First-principles data

rev-vdW-DF2 predicts that TeO2 [C2/c] has a volume of the unit cell (Z = 4) of 187.1 Å³.
revTPSS predicts that Hf2Rh [No. 140] has a volume of the unit cell (Z = 4) of 226.5 Å³ and a volume per atom of 18.88 Å³.
r2SCAN+rVV10 predicts that ordered CsSbTe0.5Se1.5 [No. 2] has a volume of the unit cell (16 atoms) of 592.3 Å³.
r2SCAN+rVV10 predicts that CaSnCl4 [No. 12] has a volume of the unit cell of 342.7 Å³ and a number of formula units Z of 2.
DFT-r2SCAN predicts that Ir2OsO6 [No. 58] has a volume of the unit cell (18 atoms) of 191.2 Å³ and a volume per atom of 10.62 Å³.
DFT-r2SCAN predicts that BaSrNb2O6 [P4/mmm] has a volume of the unit cell of 134.7 Å³ and a number of atoms in the cell of 10.
DFT-r2SCAN predicts that SrMoON2 [P1] has a volume of the unit cell (Z = 4) of 261.4 Å³.
MS0 predicts that In3P2As [No. 44] has a volume of the unit cell (Z = 2) of 321.4 Å³.
DFT-HSE06 predicts that K2B4BiPO12 [P-1] has a volume of the unit cell (20 atoms) of 239.5 Å³ and a volume per atom of 11.97 Å³.
DFT-PBEsol predicts that ZrPd5As [No. 123] has a volume of the unit cell of 111.9 Å³ and a number of atoms in the cell of 7.
r2SCAN+rVV10 predicts that TaNbS4 [No. 6] has a volume of the unit cell of 118.3 Å³, a number of formula units Z of 1 and a volume per atom of 19.71 Å³.
DFT-r2SCAN gives Be2HgZnSeTe3 [Pmm2] a volume of the unit cell of 204.0 Å³ and a number of formula units Z of 1.
revPBE predicts that Cs2VPbCl6 [Fm-3m] has a volume of the unit cell (Z = 4) of 1284 Å³.
SevenNet-l3i5+D3(BJ) (machine-learned potential) predicts that Bi2Se3 [No. 12] has a volume of the unit cell of 282.6 Å³, a number of formula units Z of 2 and a volume per atom of 28.26 Å³.
rev-vdW-DF2 predicts that ZrPtSe4 [No. 12] has a volume of the unit cell (12 atoms) of 282.0 Å³ and a volume per atom of 23.50 Å³.
PET-OMAD-S (machine-learned potential) gives HfZr3Si3Ge [No. 6] a volume of the unit cell of 139.2 Å³, a number of formula units Z of 1 and a volume per atom of 17.40 Å³.
DFT-HSE06 gives GaAlBAs3 [No. 8] a volume of the unit cell (12 atoms) of 233.4 Å³ and a volume per atom of 19.45 Å³.
DFT-r2SCAN gives CuSbS [No. 31] a volume of the unit cell (Z = 2) of 117.9 Å³.
r2SCAN+U gives Cs3CuCd2F9 [C2/m] a volume of the unit cell (30 atoms) of 507.3 Å³ and a volume per atom of 16.91 Å³.
DFT-r2SCAN gives Ag3PO4 [No. 5] a volume of the unit cell (Z = 2) of 222.4 Å³.
optB86b-vdW predicts that CsCl-type TmAu [Pm-3m] has a volume of the unit cell (Z = 1) of 43.52 Å³.
SevenNet-0 (machine-learned potential) predicts that ScYN2 [No. 156] has a volume of the unit cell (Z = 1) of 62.51 Å³.
DFT-PBEsol predicts that Ag2HgSiSTe3 [No. 8] has a volume of the unit cell (Z = 2) of 450.4 Å³.
DFT-r2SCAN gives MgHg2Pb2Se5 [I-4m2] a volume of the unit cell (20 atoms) of 651.1 Å³.